Simulation summary

MoNCl3 (No. 2) by r2SCAN+rVV10 => conventional cell volume (20 atoms) 489.6 Å³